Ca4Fe9O17 (C2), (001) surface, ending in O over Fe3O by r²SCAN => work function Φ 3.84 eV